Calculated properties

r2SCAN gives Cu3HfTa3O12 [R-3] a volume of the conventional unit cell (hexagonal axes) of 653.8 Å³, a number of formula units Z of 3 and a volume per atom of 11.47 Å³.

HSE12 gives NiMoV2 [P4/mmm, #123] (remark: doubtful: the cells may be in different spin or electronic states, so their differences needn't come from the stated change) a conventional cell volume (Z = 1) of 51.62 Å³ and a volume per atom of 12.91 Å³.

PBE predicts that SnGaAsS [R3m, #160] has a unit-cell volume (hexagonal axes, 12 atoms) of 306.4 Å³ and a volume per atom of 25.53 Å³.

r²SCAN+rVV10 gives SnGeTe3 [P21/c] a unit cell volume of 670.8 Å³ and a number of formula units Z of 4.

PBE gives FeAl3 [Pm-3m, #221] (remark: doubtful) a unit cell volume (Z = 1) of 54.67 Å³.

rev-vdW-DF2 predicts that tetradymite Bi2Te2S has a volume of the unit cell (hexagonal axes, 15 atoms) of 479.4 Å³.

Stillinger-Weber (force field) gives ZnTe [P6222, #180] (remark: doubtful: it relaxed to a cell whose proportions differ from the given one's by over 8%) a volume of the conventional unit cell of 160.8 Å³ and a number of atoms in the cell of 6.

r²SCAN+D3(BJ) predicts that Ga2SeS [R3m, #160] has a cell volume V (hexagonal axes, 12 atoms) of 274.7 Å³.